Simulation summary

[r2SCAN meta-GGA] CsTiVF6 in F-43m: cell volume = 562.0 Å³, number of formula units Z = 4
[r2SCAN meta-GGA] InGa3As4 in P3m1: conventional cell volume = 193.2 Å³, number of atoms in the cell = 8, volume per atom = 24.15 Å³